DFT results

Sr(Ba) in cubic BaF2 (Fm-3m, cubic) was studied in r2SCAN with HSE06 band edges, where its ZPL of the conduction-band-to-defect transition (initial charge state +1) equals 6.75 eV, its Franck–Condon shift for electron capture at charge +1 equals 2.80 eV, its average phonon energy for electron capture in charge state +1 equals 47 meV, its lower bound on the Huang–Rhys factor S for electron capture in charge state +1 equals 60.3, its classical electron capture barrier ΔEb (initial charge +1) equals 1.39 eV and its peak photon energy emitted if electron capture by the +1 charge state is radiative equals 3.94 eV.

Within Meep, on r2SCAN, Sc5Ag2Si8 (Imm2) is found to have an extinction ratio of the wire grid at 248 nm of 27.4 dB and a transmission of the wire grid at 248 nm of 48 %.

IrCrBiO6 (P42nm, tetragonal) was studied in r2SCAN+U, where its N(EF) equals 0.084 per eV per atom.

Within v2-sregTM, CuAu2Mg3 (Cmmm, orthorhombic) is found to have a theoretical band gap of 0.00 eV.

AgNi3Y2Ge4 (P-4m2, tetragonal) was studied in r²SCAN, where its number of 4d electrons per yttrium atom in filled states equals 2.2, its Y 4d-band center vs. EF (occupied states) equals -2.74 eV, its number of 3d electrons per nickel atom in filled states equals 8.9, its Ni 3d-band center vs. EF (occupied states) equals -2.15 eV, its number of 4d electrons per silver atom in filled states equals 9.7 and its Ag 4d-band center vs. EF (occupied states) equals -5.72 eV.

Within r2SCAN+rVV10, CdYbNa2Sb2 (Pmc21, orthorhombic) is found to have an energy above the hull (EAH) of 0.0 meV per atom, a cohesive energy per atom of 2.62 eV per atom, a density of 5.89 g/cm3 and a formation energy with SOC of -0.706 eV per atom.

BaNa2Mg (Fm-3m) was studied in PET-OMat-S (machine-learned potential), where its E_form equals 0.06 eV per atom.

Pt4MoHf (Pmmm, orthorhombic) was studied in DFT-LDA, where its electronic density of states near the Fermi level (within about 0.2 eV) equals 0.572 states/eV per atom.

Within GAM, AuCl3 (P21/c) (-1.5% uniaxial strain along [100], other dimensions held) is found to have a theoretical lowest direct bandgap of 1.432 eV.

MoCrHgF6 (P-31c, trigonal) was studied in r2SCAN+U, where its Curie transition temperature equals 25 K, its magnetic transition temperature (MFA) equals 67 K, its Curie-Weiss temperature θCW equals 67 K and its magnon bandwidth W equals 23 meV.

TiIn2RbCl6 (R3, rhombohedral) (under biaxial strain of +1.5% in the (0001) plane) was studied in GGA-PBEsol, where its ε⊥ (normal to the (0001) plane) equals -3.389 %.

F on O's site in YVO4 (Cmcm) (site 8f at 0 0.26 0.06) was studied in r2SCAN with HSE06 band edges (remark: further charges may be stable), where its E(+1/0) - E_VBM equals 3.48 eV and its E_CBM - E(+1/0) equals 1.40 eV.

Within r2SCAN+rVV10, Sn2SeS3 (Pmn21) is found to have an energy above the hull (EAH) of 7 meV per atom, a cohesive energy per atom of 3.64 eV per atom, a density of 4.76 g/cm3 and a formation energy with SOC of -0.489 eV per atom.

BiYSr2O6 (Fm-3m, cubic) was studied in r²SCAN, where its me* (DOS) equals 0.60 m_0, its conduction band effective density of states Nc at 300 K equals 1.2e+19 per cm³, its gap to the next-higher conduction band equals 2.41 eV, its hole effective mass equals 2.1 m_0, its hole density-of-states effective mass equals 6.4 m_0 and its valence-band effective DOS at 300 K equals 4.1e+20 per cm³.

Within BEEF-vdW, MoCuNi2 (I-4m2) is found to have an electronic density of states near the Fermi level (within about 0.2 eV) of 1.130 states/eV per atom and an average Fermi velocity of 2.092 10⁵ m/s.

Within r²SCAN, Ti3Nb2C4 (C2/m) is found to have a resistivity–mean free path product along the worst axis of 30.6 ×10⁻¹⁶ Ω m².